First-principles data

Task: estimate the DFT-PBEsol result for Cu5Sn2 (space group P4/mmm).
Answer: lowest q = 0 optical phonon frequency ν_opt (minus sign if imaginary) 79.27 cm^-1

Task: estimate the vdW-DF result for Rb₂HgSe (space group Fm3̄m).
Answer: lowest q = 0 optical phonon frequency ν_opt (minus sign if imaginary) 54.11 cm^-1

Task: estimate the CHGNet 0.3.0 (machine-learned potential) result for MoB₃ (space group R3̄m) (+2.4% (0001) biaxial strain, out-of-plane dimension fixed).
Answer: lowest q = 0 optical phonon frequency ν_opt (minus sign if imaginary) 140.1 cm^-1

Q: What does DFT-PBEsol give for LiNaHgF₆ (space group P312)?
A: The lowest q = 0 optical phonon frequency ν_opt (minus sign if imaginary) is -167.6 cm^-1.

Q: What does PET-OMAD-S (machine-learned potential) give for CaGe2S3 (space group I4/mmm)?
A: The lowest q = 0 optical phonon frequency ν_opt (minus sign if imaginary) is -115.8 cm^-1.

Task: estimate the DFT-HSE06 result for ordered Si₀.₅Sn₀.₅ (space group P6₃mc) ((0001)-plane biaxial strain: -1%).
Answer: lowest q = 0 optical phonon frequency ν_opt (minus sign if imaginary) 30.82 cm^-1

Q: What does PET-MAD-S 1.6 (machine-learned potential) give for AgZnGa₂ (space group Cmcm)?
A: The lowest q = 0 optical phonon frequency ν_opt (minus sign if imaginary) is 35.57 cm^-1.

Task: estimate the DFT-PBEsol result for SrPtZn (space group P4/nmm).
Answer: lowest q = 0 optical phonon frequency ν_opt (minus sign if imaginary) 66.79 cm^-1, 300 K lattice-scattering resistivity in the basal plane 10.73 μΩ·cm, c-axis electron-phonon resistivity at room temperature 46.44 μΩ·cm, electron-phonon interaction constant lambda 0.132 and electron mean free path at room temperature 20.20 nm

Q: What does SG4 give for CsRb₂P (space group Fm3̄m) (using the CsRb₂As cell parameters)?
A: The lowest q = 0 optical phonon frequency ν_opt (minus sign if imaginary) is 46.23 cm^-1.

Task: estimate the DFT-PBEsol result for BeZn3Te4 (space group P-4m2) (+1.2% biaxial strain in the (100) plane).
Answer: lowest q = 0 optical phonon frequency ν_opt (minus sign if imaginary) 49.06 cm^-1, average high-frequency dielectric constant 8.651 and zero-frequency electronic refractive index (directional average) 2.941

Task: estimate the DFT-PBEsol result for LiSr₂NTe (space group P4/mmm).
Answer: lowest q = 0 optical phonon frequency ν_opt (minus sign if imaginary) 79.99 cm^-1

Task: estimate the Stillinger-Weber (force field) result for CdZn₂Se₃ (space group P3m1) (external pressure of 4.5 GPa).
Answer: lowest q = 0 optical phonon frequency ν_opt (minus sign if imaginary) 67.43 cm^-1